When CrGe2Br6 (C2/m) is calculated with r2SCAN+U+rVV10 shifted to the HSE06 gap, the refractive index in the long-wavelength limit is 2.15, the ε_inf is 4.64, the index of refraction n for 589 nm light is 2.23, the long-wavelength Δn is 0.119, the birefringence Δn at 589 nm is 0.141 and the optical absorption edge at 1 μm⁻¹ (direct transitions only) is 3.60 eV.

We ran r2SCAN shifted to the HSE06 gap on BaV2O6 (C2/m) and found that its refractive index in the long-wavelength limit is 1.93, its ε_inf is 3.74, its index of refraction n for 589 nm light is 1.99, its long-wavelength Δn is 0.145, its birefringence Δn at 589 nm is 0.147 and its Abbe value is 23.